Computed values

formula  space group  functional  result
trigonal Li5AlSiSe2  No. 164  r²SCAN  unit-cell volume 320.2 Å³; number of atoms in the cell 18; volume per atom 17.79 Å³
monoclinic tungsten rhenium sulfide WReS4  No. 6  PBE+D3(BJ)  unit cell volume (Z = 2) 212.9 Å³
RbAu  Fm-3m  r2SCAN+rVV10  cell volume (Z = 4) 320.6 Å³; volume per atom 40.07 Å³
rhombohedral Pb3MgSe2Te2  No. 160  r²SCAN  cell volume V (hexagonal axes) 718.3 Å³; number of atoms in the cell 24
cubic Laves phase ZrZn2  -  GGA-PBE  volume of the unit cell 405.5 Å³; number of formula units Z 8
tetragonal barium ruthenium phosphide BaRuP  No. 129  MACE-MPA-0 (machine-learned potential)  unit cell volume 161.7 Å³; number of atoms in the cell 6
monoclinic GeSi2N4  No. 11  PET-OMAD-S (machine-learned potential)  volume of the conventional unit cell 155.2 Å³; number of atoms in the cell 14
rhombohedral nickel tantalum niobium selenide NiTaNbSe6  No. 160  r2SCAN+rVV10  unit-cell volume (hexagonal axes, Z = 3) 571.9 Å³
Mg2MnGa3  Cmcm  r²SCAN  volume of the conventional unit cell 406.8 Å³; number of formula units Z 4; volume per atom 16.95 Å³
BaGeF4  Amm2  SG4  cell volume 215.9 Å³; number of atoms in the cell 12
trigonal Pd-Ag-Co-In compound PdAgCoIn  No. 156  GGA-PBE  unit cell volume (4 atoms) 66.52 Å³
cubic Pb3SiGe4  No. 215  PET-OMat-S (machine-learned potential)  unit cell volume (8 atoms) 242.0 Å³